Compound	Space group	Functional	Result
ZnCoRhO4	No. 91	DFT (r2SCAN)	volume of the unit cell (Z = 4) 284.8 Å³
CrSb2S4Br	No. 12	r2SCAN+rVV10	volume of the unit cell (Z = 2) 365.4 Å³
Na3LiO2	Pn-3m	DFT (LDA)	volume of the unit cell 146.5 Å³; number of formula units Z 2
Ti3CoPd2Ge3	No. 38	DFT (PBE)	volume of the unit cell 273.2 Å³; number of formula units Z 2; volume per atom 15.18 Å³
TiNbMoSi	P4mm	PET-OMat-S (machine-learned potential)	volume of the unit cell (Z = 1) 63.31 Å³
KSb(BO3)2	No. 147	DFT (r2SCAN)	volume of the unit cell 140.0 Å³; number of formula units Z 1
SrS3	No. 41	DFT (r2SCAN)	volume of the unit cell 402.8 Å³; number of atoms in the cell 16
rutile-type MnF2	-	PBEsol+U	volume of the unit cell (Z = 2) 78.91 Å³
KLuTe2	No. 166	DFT (r2SCAN)	volume of the unit cell (hexagonal axes) 413.4 Å³; number of atoms in the cell 12
WIrO4	Cmmm	DFT (PBEsol)	volume of the unit cell (12 atoms) 131.4 Å³; volume per atom 10.95 Å³
cubic GeTe	Fm-3m	DFT (r2SCAN)	volume of the unit cell 213.4 Å³; number of atoms in the cell 8
GaAl3As3Sb	No. 156	DFT (PBEsol)	volume of the unit cell 194.4 Å³; number of formula units Z 1
SnSi2N4	No. 74	GFN1-xTB (tight binding)	volume of the unit cell 270.4 Å³; number of atoms in the cell 28
Cs2NpCl6	Fm-3m	DFT (PBEsol)	volume of the unit cell (Z = 4) 1167 Å³
Hg8Cd7RhO16	C2/m	hybrid DFT (HSE06)	volume of the unit cell (64 atoms) 1038 Å³; volume per atom 16.22 Å³
Ba2SiGeO6	No. 4	DFT (r2SCAN)	volume of the unit cell 331.7 Å³; number of atoms in the cell 20; volume per atom 16.59 Å³
BaMn2Sb2	I4/mmm	BLYP	volume of the unit cell 291.6 Å³; number of atoms in the cell 10
ZnCdSb2Te4Cl2	No. 12	DFT (PBEsol)	volume of the unit cell 580.3 Å³; number of formula units Z 2
Ag	-	DFT (PBEsol)	volume of the unit cell (4 atoms) 66.56 Å³
9R-ZnS	-	SevenNet-l3i5 (machine-learned potential)	volume of the unit cell (hexagonal axes, 18 atoms) 364.7 Å³
Cd2ZnS2Se	Imm2	DFT (PBE)	volume of the unit cell (Z = 2) 302.2 Å³; volume per atom 25.18 Å³
Ba3TaNbTiO9	No. 156	SG4	volume of the unit cell 198.1 Å³; number of formula units Z 1
GeSi3	No. 156	DFT (PBE)	volume of the unit cell (8 atoms) 169.0 Å³; volume per atom 21.12 Å³
LaNi4In6	No. 121	DFT (r2SCAN)	volume of the unit cell (22 atoms) 430.5 Å³